Compound & Symmetry & Theory & Total moment μ$_{tot}$ [μB per formula unit] & net magnetization [T] & Degree of spin polarisation at the Fermi energy [%] \\
\hline
Ca3Cm2Sb3O14 & P-1 & r2SCAN & 13 & 0.52 & 100 \\